Simulation summary

Calculations on orthorhombic YScNi<sub>2</sub>Al (Imm2, No. 44) with r2SCAN yield a field gradient Vzz (Y) of 4.28 ×10²¹ V/m², a field gradient's asymmetry (Y) of 0.12, a field gradient Vzz (Sc) of -1.64 ×10²¹ V/m², a field gradient's asymmetry (Sc) of 0.85, a quadrupole coupling size (Sc) of 8.71 MHz and a highest NQR line (Sc) of 1.72 MHz.

With r2SCAN, we obtain for tetragonal NbAuAl (I4mm, No. 107) a mean Bader charge (Nb) of 0.48 e, a mean Bader charge (Au) of -1.52 e and a mean Bader charge (Al) of 1.04 e.

Calculations on triclinic Sn(PF<sub>6</sub>)F (P1, No. 1) with r²SCAN+rVV10 yield a mean Bader basin volume (Sn) of 20.4 Å³, a mean Bader basin volume (P) of 2.1 Å³ and a mean Bader basin volume (F) of 12.6 Å³.

With r2SCAN, we obtain for a (100)-oriented monoclinic Ba<sub>2</sub>Zr<sub>6</sub>O<sub>13</sub> surface (C2/m, No. 12) (outermost layer half a plane of O, subsurface Ba) a work function of 2.73 eV.

With r²SCAN+rVV10 with independent particles and G0W0's gap, where absorption reaches 1 per μm, we obtain for rock-salt potassium chloride (Fm-3m, No. 225) (r2SCAN+rVV10 optimized structure) a calculated optical gap of 8.60 eV. Experimentally, KCl (Fm-3m) has a band gap of 8.7 eV.

Calculations on orthorhombic Eu<sub>3</sub>RuO<sub>7</sub> (Cmcm, No. 63) with r²SCAN shifted to the HSE06 gap yield a refractive index at long wavelengths of 2.44, an electronic permittivity of 5.93, a refractive index at 589 nm of 2.71, a birefringence at long wavelengths of 0.076, a birefringence at 589 nm of 0.141 and an onset of direct absorption at 1 per μm of 2.41 eV.

Calculations on orthorhombic Nd<sub>2</sub>Cu<sub>2</sub>Hg (Cmmm, No. 65) with r2SCAN yield a volume of 22.6 Å³ per atom.

Calculations on trigonal LiGaThCl<sub>6</sub> (P-31c, No. 163) with HSE06 yield a calculated least direct gap of 4.69 eV, a calculated band gap with spin-orbit coupling of 4.45 eV and a calculated least direct gap with spin-orbit coupling of 4.66 eV.